At the DFT (LDA) level, tantalum(V) oxide (Ta2O5) [I4/mmm] shows a unit cell volume of 258.0 Å³ and a number of formula units Z of 2.
According to LAK, awaruite (FeNi3) has a volume of the conventional unit cell of 46.24 Å³ and a number of formula units Z of 1.
At the r2SCAN+rVV10 level, SrLuCuTe3 [Cmcm] shows a volume of the conventional unit cell of 685.9 Å³ and a number of atoms in the cell of 24.
At the PET-MAD-S 1.6 (machine-learned potential) level, Mg7In [Fm-3m] shows a unit cell volume of 725.3 Å³ and a number of formula units Z of 4.
According to DFT-r2SCAN, MgPd2Au8 [Immm] has a volume of the unit cell (22 atoms) of 387.4 Å³.
At the r2SCAN+rVV10 level, KSbCl4 [P2/c] shows a unit cell volume of 349.9 Å³, a number of formula units Z of 2 and a volume per atom of 29.16 Å³.
According to DFT-PBE, YGaO3 [P3m1] has a cell volume (5 atoms) of 66.36 Å³.
According to SevenNet-0 (machine-learned potential), Hf2Zr2TiAlN6 [C2] has a unit-cell volume (24 atoms) of 269.8 Å³.
According to optB86b-vdW, CsCl-type YMg has a unit cell volume of 53.76 Å³ and a number of formula units Z of 1.
At the DFT-PBEsol level, Cs2NbO3F [I4mm] shows a unit cell volume of 254.6 Å³ and a number of atoms in the cell of 14.
At the vdW-DF-cx level, Pb2V2O5(SeO3)2 [P-1] shows a conventional cell volume (34 atoms) of 471.6 Å³.
At the r2SCAN+U level, MoP2O7 [C2] shows a volume of the unit cell (Z = 2) of 241.6 Å³ and a volume per atom of 12.08 Å³.
At the PET-OMat-S (machine-learned potential) level, PdTeSe [P3m1] shows a unit cell volume of 68.37 Å³ and a number of formula units Z of 1.
According to DFT-r2SCAN, InMnVF6 [P-31c] has a volume of the unit cell (18 atoms) of 296.7 Å³ and a volume per atom of 16.48 Å³.
According to r2SCAN+U, Al3CrO6 [P-1] has a volume of the conventional unit cell of 176.2 Å³ and a number of formula units Z of 2.
At the PET-OMat-S (machine-learned potential) level, hexagonal diamond elemental silicon shows a conventional cell volume (4 atoms) of 81.68 Å³.
According to DFT-HSE06, Hf3Al [Pm-3n] has a volume of the conventional unit cell of 166.7 Å³ and a number of formula units Z of 2.
According to PET-OMAD-S (machine-learned potential), Sc3RuRh2 [P-3m1] has a volume of the conventional unit cell (Z = 1) of 96.00 Å³.
According to DFT-r2SCAN, mercury(II) fluoride (HgF2) [Pnma] has a cell volume V (Z = 4) of 156.6 Å³.
At the DFT-r2SCAN level, ZnN2 [P6/mmm] shows a unit cell volume (Z = 1) of 40.86 Å³.
At the PBE+D3 level, D8m pentamolybdenum trisilicide shows a cell volume V (Z = 4) of 447.4 Å³.
According to DFT-PBEsol, NaLiO [F-43m] has a volume of the conventional unit cell of 137.1 Å³, a number of atoms in the cell of 12 and a volume per atom of 11.42 Å³.
At the PET-OMat-S (machine-learned potential) level, cadmium(II) fluoride (CdF2) [P4_2/mnm] shows a unit cell volume (Z = 2) of 96.90 Å³ and a volume per atom of 16.15 Å³.
According to r2SCAN+rVV10, KSrSb [Pnma] has a cell volume V (Z = 4) of 470.9 Å³.